DFT results

HSE06 gives AuSr2O2Br (space group R-3m, no. 166) a calculated smallest direct gap of 3.877 eV.
r2SCAN+rVV10 gives AuCuRb2Br6 (space group I4/mmm, no. 139) a hole mass (in the ab plane) of 0.21 m_e and a hole mass (along c) of 0.75 m_e.
r2SCAN gives an YNi contact to c-BN(110) an interface energy of 2.62 J/m².
r2SCAN predicts that an YB12 contact to H-terminated diamond(111) has an interface energy of 1.58 J/m².
r2SCAN predicts that HfO(OH)2 (space group P21/c) has a bulk modulus of 90 GPa.
r2SCAN+rVV10 gives Sn4GeTe4Se (space group R3m, no. 160) a nearest neighbours (Sn–Se) of 2.88 Å, a nearest neighbours (Ge–Te) of 2.90 Å and a nearest neighbours (Sn–Te) of 3.03 Å.
r2SCAN+SOC gives AgCuAu2Sc2 (space group I4/mmm, no. 139) a density of states within about 0.4 eV of the Fermi level of 0.335 states/eV per atom.
r2SCAN gives Zr26Ba3Na6N39 (space group R3, no. 146) a shear modulus of 35 GPa and a Young's modulus of 97 GPa.
r2SCAN predicts that TlBSe3 (space group Cc, no. 9) has a vibrational free energy (50 K) of 36 meV/atom, a vibrational free energy (100 K) of 29 meV/atom, a vibrational free energy (200 K) of 2 meV/atom, a vibrational free energy (298 K) of -35 meV/atom, a vibrational free energy (600 K) of -188 meV/atom and a vibrational free energy (1000 K) of -449 meV/atom.
r2SCAN+U predicts that CrSbO4 (space group Cmmm, no. 65) has a density of 6.09 g/cm³ and an energy above competing phases of 10 meV/atom.
r2SCAN + spin-orbit coupling predicts that hole-type charge carriers in AgYO2 (space group P63/mmc, no. 194) has a Seebeck coefficient at 600 K (doping 1e+18 per cm³) of 845 μV/K, a Seebeck coefficient at 600 K (doping 1e+19 per cm³) of 647 μV/K, a Seebeck coefficient at 600 K (doping 1e+20 per cm³) of 448 μV/K and a Seebeck coefficient at 600 K (doping 1e+21 per cm³) of 248 μV/K.
r2SCAN+rVV10 gives HfThLa2O7 (space group Cmcm, no. 63) a mean electron mass of 0.89 m_e.
r2SCAN gives Ga11CuLa (space group C2/m, no. 12) a reflectance (450 nm) of 79 %, a reflectance (550 nm) of 80 %, a reflectance (633 nm) of 81 % and a reflectance (650 nm) of 81 %.
r2SCAN predicts that Ta3Zn2InC (space group Fd-3m) has a volume of 15.1 Å³/atom.
HSE06 predicts that CrYO3 (space group Pnma, no. 62) has a calculated band gap of 4.43 eV.
r2SCAN+D3(BJ) gives MgCaSe2 (space group C2/m, no. 12) a hole mass (harmonic mean over directions) of 0.447 m_e.
r2SCAN gives Rh2Sr2Sb (space group C2/c, no. 15) a volume of 24.3 Å³/atom.
HSE06 gives AlB2-type WB2 (space group P6/mmm) an energy of formation of -0.04 eV/atom.
r2SCAN+rVV10 predicts that C8H8N8S2Zn (space group P-1, no. 2) has an electron mass (at 8° from [10−1]) of 2.6 m_e, an electron mass (at 11° from the normal to the ac plane) of 17 m_e and an electron mass (at 9° from [101]) of 19 m_e.
r2SCAN+U gives Mn2SnP3O12 (space group R-3c, no. 167) a states at the Fermi level of 0.16 per eV per atom.
r2SCAN+rVV10 and r2SCAN gives GeAs2 (space group Pbam, no. 55) an electron Frohlich coupling of 0.049, an electron polaron binding of 1.2 meV, an electron polaron mass of 0.20 m_e, a hole Frohlich coupling of 0.074, a hole polaron binding of 1.9 meV and a hole polaron mass of 0.44 m_e.
HSE06 predicts that V_Hg in CdHg2S3 (space group Cc, no. 9) (site 4a at 0 0.25 0.5) (remark: further charges may be stable) has a transition level above valence band (+4/+2) of 0.38 eV, a transition level below conduction band (+4/+2) of 0.57 eV, a transition level above valence band (+2/0) of 0.51 eV, a transition level below conduction band (+2/0) of 0.44 eV, a transition level above valence band (0/-2) of 0.77 eV and a transition level below conduction band (0/-2) of 0.19 eV.
PET-OMAD-S (machine-learned potential) predicts that GaAg2Pd2 (space group Fmmm, no. 69) has a volume of 15.2 Å³/atom.
r2SCAN+rVV10 gives ScMgRbCl6 (space group P-31c, no. 163) an electrons per atom (filled shells, Rb 4p) of 6.0, a band centre from the valence band top (filled shells, Rb 4p) of -8.08 eV, an electrons per atom (filled shells, Sc 3d) of 1.5, an electrons per atom (filled shells, Cl 3p) of 5.6 and a band centre from the valence band top (filled shells, Cl 3p) of -1.12 eV.